Computed values

Compound  Symmetry  Theory  Result
orthorhombic metaarsenous acid  Pca2_1  r2SCAN+D4  crystallographic density Dx 3.28 g/cm³; signed distance to the hull of all other phases (positive above) 42 meV/atom
rhombohedral WSi2As2P2  R3m  HSE06 hybrid DFT  calculated minimum direct band gap 0.67 eV